{"formula": "cubic KBaP", "sg": "F-43m, no. 216", "xc": "DFT-r2SCAN", "net spin moment [Bohr magnetons per atom]": 0.00}
{"formula": "rhombohedral C4Cl3CoO4Si", "sg": "R3, no. 146", "case": "+0.75% uniaxial strain parallel to [11-20]", "xc": "HSE06+BSE", "E_X (lowest bright state) [eV]": 3.096, "refractive index n at 589 nm with electron-hole interaction": 1.793}
{"formula": "monoclinic Li2Si4O9", "sg": "C2/c, no. 15", "xc": "DFT-r2SCAN", "formation energy per atom [eV/atom]": -2.90}
{"formula": "tetragonal HfFe2Al", "sg": "P4/mmm, no. 123", "case": "P4/mmm atomic arrangement with 67% mixed pairs", "xc": "TM", "remark": "doubtful: it includes the strain energy of another functional's geometry", "energy per atom referenced to the Fm-3m atomic arrangement [meV per atom]": 43.17}
{"formula": "monoclinic Ru(TeO3)2", "sg": "P21/c, no. 14", "case": "T/K = 600", "xc": "DFT-r2SCAN", "median group velocity of heat-carrying phonons along the direction of lowest thermal conductivity [km/s]": 1.3, "median phonon scattering time for heat-carrying modes in the direction of poorest heat conduction [ps]": 8.5}
{"formula": "hexagonal Pd2HfGa", "sg": "P63/mmc, no. 194", "xc": "DFT-r2SCAN", "DOS at the Fermi level [per eV per atom]": 0.54}
{"formula": "rhombohedral MgTe", "sg": "R-3m, no. 166", "case": "neutral interstitial He atom (He_{i}), calculated in a cell of 28 atoms", "xc": "r2SCAN+D3(BJ)", "maximum atomic displacement in the host lattice [angstrom]": 0.064}
{"formula": "NaRe2O2F6", "sg": "C2/m", "xc": "DFT-r2SCAN", "Re 5d projected DOS at the Fermi level (states/eV per Re atom)": 0.82, "O 2p projected DOS at the Fermi level (states/eV per O atom)": 0.17, "F 2p projected DOS at the Fermi level (states/eV per F atom)": 0.035}
{"formula": "Er3Ag3Ga8", "sg": "Immm", "xc": "DFT-r2SCAN", "square root of the a-axis mean-square displacement of Ga at 298 K [angstrom]": 0.086, "u_rms(Ga) along b at 298 K [angstrom]": 0.090, "rms thermal displacement of Ga atoms parallel to c at 298 K [angstrom]": 0.102}
{"formula": "hexagonal LaZnSn", "sg": "P-6m2, no. 187", "xc": "DFT-r2SCAN", "unscreened Drude plasma energy [eV]": 3.39, "minimum principal-axis bare plasma energy ħω_p,min [eV]": 2.92, "lowest plasmon excitation energy [eV]": 0.70, "onset of interband transitions [eV]": 0.85, "width Δ(ħω) of the transparency band above the plasmon [eV]": 0.16, "opaque-surface solar absorptance α_sol [%]": 53}
{"formula": "orthorhombic Mn(OH)Cl(101)", "sg": "Pnma, no. 62", "case": "outermost layer Cl, subsurface Cl and H, from the bulk band edges", "xc": "r2SCAN+U+rVV10", "surface ionization energy [eV]": 6.68}
{"formula": "La2RhPt3As4", "sg": "P-4m2", "xc": "DFT-r2SCAN", "average net Bader charge per La atom [e]": 1.66, "average net Bader charge per Rh atom [e]": -0.42, "average net Bader charge per Pt atom [e]": -0.80, "average net Bader charge per As atom [e]": -0.12}